Simulation summary

* ZrNBr (R-3m), Al on Zr's site, in the growth that favours it most: r2SCAN+rVV10 with HSE06 band edges (remark: further charges may be stable) defect formation energy E^f for a mid-gap Fermi level 2.24 eV
* LiNbO2 (P63/mmc), F on O's site, in the growth that favours it most: r2SCAN with HSE06 band edges (remark: further charges may be stable) defect formation energy E^f for a mid-gap Fermi level 2.19 eV
* Ag2TeO3 (P21/c), Te vacancy, in equilibrium with the phases into which the crystal would decompose: r2SCAN with HSE06 band edges (remark: further charges may be stable) defect formation energy E^f for a mid-gap Fermi level 2.98 eV
* ordered Mg$_{0.5}$Cd$_{0.5}$SnAs$_{2}$ (#82), point defect V$_{Sn}$, site 2d at 0 0.5 0.75, in the growth that favours it most: r2SCAN+rVV10 with HSE06 band edges defect formation energy E^f for a mid-gap Fermi level 1.83 eV
* ordered Mg$_{0.125}$Zn$_{0.875}$O (#8), point defect Li$_{Mg}$, in the growth that favours it most: r2SCAN with HSE06 band edges (remark: further charges may be stable) defect formation energy E^f for a mid-gap Fermi level 0.67 eV
* SrTiO$_{3}$ (#74), point defect F$_{O}$, site 8g at 0.25 0.51 0.25, in the growth that favours it most: r2SCAN with HSE06 band edges (remark: By its imaginary polar vibration the perfect crystal would distort at 0 K, and these numbers are for the undistorted form) defect formation energy E^f for a mid-gap Fermi level -1.55 eV
* Ba$_{3}$ThSe$_{5}$S$_{2}$ (#44), point defect V$_{Th}$, in the growth that favours it most: r2SCAN+rVV10 with HSE06 band edges (remark: further charges may be stable) defect formation energy E^f for a mid-gap Fermi level 3.40 eV
* InSbS (#12), point defect H$_{i}$, in the growth that favours it most: r2SCAN+rVV10 with HSE06 band edges defect formation energy E^f for a mid-gap Fermi level 1.82 eV
* Ca$_{2}$SnO$_{4}$ (#55), point defect Li$_{Ca}$, in the growth that favours it most: r2SCAN with HSE06 band edges defect formation energy E^f for a mid-gap Fermi level 0.88 eV
* InSbSe (#8), point defect H$_{i}$, in the growth that favours it most: r2SCAN+rVV10 with HSE06 band edges defect formation energy E^f for a mid-gap Fermi level 1.48 eV
* NaPr(SeO$_{4}$)$_{2}$ (#2), point defect Mg$_{Pr}$, in equilibrium with the phases into which the crystal would decompose: r2SCAN with HSE06 band edges defect formation energy E^f for a mid-gap Fermi level 1.42 eV
* stannite Cu2ZnSiTe4 (I-42m), Zn on Si's site, in the growth that favours it most: r2SCAN+rVV10 with HSE06 band edges (remark: further charges may be stable) defect formation energy E^f for a mid-gap Fermi level 0.56 eV
* Zn$_{2}$TiO$_{4}$ (#95), point defect N$_{O}$, site 8d at 0.02 0.26 0.25, in the growth that favours it most: r2SCAN with HSE06 band edges defect formation energy E^f for a mid-gap Fermi level 2.09 eV
* NaZnP (P4/nmm), Li on Zn's site, in the growth that favours it most: r2SCAN with HSE06 band edges defect formation energy E^f for a mid-gap Fermi level -0.62 eV
* Cu₂MgSiTeSe₃ (Cm), dysprosium at the copper position, in the growth regime where the defect forms most readily: r2SCAN with HSE06 band edges (remark: further charges may be stable) defect formation energy E^f for a mid-gap Fermi level 3.23 eV
* chalcopyrite AgInTe$_{2}$, point defect In$_{i}$, in the growth that favours it most: r2SCAN+rVV10 with HSE06 band edges defect formation energy E^f for a mid-gap Fermi level 1.54 eV
* berlinite (AlPO4) (P3121), O vacancy, site 6c at 0.12 0.71 0.27, in the growth that favours it most: r2SCAN with HSE06 band edges (remark: further charges may be stable) defect formation energy E^f for a mid-gap Fermi level 1.54 eV
* Hf$_{2}$N$_{2}$S (#71), point defect C$_{N}$, in the growth that favours it most: r2SCAN with HSE06 band edges defect formation energy E^f for a mid-gap Fermi level 1.42 eV
* Li3BS3 (Pnma), P on S's site, site 4c at 0.3 0.25 0.16, in the growth that favours it most: r2SCAN with HSE06 band edges defect formation energy E^f for a mid-gap Fermi level 2.61 eV
* BeGeN$_{2}$ (#33), point defect Sb$_{Ge}$, in equilibrium with the phases into which the crystal would decompose: r2SCAN with HSE06 band edges (remark: further charges may be stable) defect formation energy E^f for a mid-gap Fermi level 3.06 eV
* monoclinic Y$_{4}$Al$_{2}$O$_{9}$, point defect O$_{i}$, in the growth that favours it most: r2SCAN with HSE06 band edges defect formation energy E^f for a mid-gap Fermi level 0.63 eV
* Y$_{2}$ScInS$_{6}$ (#146), point defect Sm$_{Y}$, site 3a at 0 0 0.5, in the growth that favours it most: r2SCAN with HSE06 band edges defect formation energy E^f for a mid-gap Fermi level 0.22 eV
* Cu$_{2}$GeS$_{3}$ (#44), point defect Ge$_{S}$, site 2b at 0 0.5 0.26, in the growth that favours it most: r2SCAN with HSE06 band edges (remark: further charges may be stable) defect formation energy E^f for a mid-gap Fermi level 0.75 eV
* ordered W$_{0.875}$Mo$_{0.125}$Se$_{2}$ (#187), point defect W$_{Mo}$, in the growth that favours it most: r2SCAN+rVV10 with HSE06 band edges defect formation energy E^f for a mid-gap Fermi level 0.02 eV